| Crystal | Space group | Method | Result |
|---|---|---|---|
| calcium titanate | Imma | MACE-MPA-0 (machine-learned potential) | volume of the unit cell 230.4 Å³; number of atoms in the cell 20; volume per atom 11.52 Å³ |
| HfWS4 | Imma | GGA-PBEsol | unit cell volume 460.2 Å³; number of formula units Z 4 |
| Ca4Mg3Hg | Im-3m | r²SCAN | unit cell volume 475.7 Å³; number of formula units Z 2 |
| Al3ZnY2 | P3m1 | r²SCAN | unit cell volume 124.8 Å³; number of atoms in the cell 6 |